Calculated properties

monoclinic cesium cadmium iron fluoride Cs$_{2}$CdFe$_{3}$F$_{12}$ (C2/m, #12) / r²SCAN+U / electron DOS mass m$_{de}$: 39 m0 / conduction band effective density of states N$_{c}$ at 300 K: 6.1e+21 cm^-3 / energy difference from the first conduction band to the next with the same spin: 0.00 eV / opposite-spin CB edge relative to the overall CB minimum: 0.01 eV / hole eff. mass: 29 m0 / valence-band density-of-states effective mass: 13 m0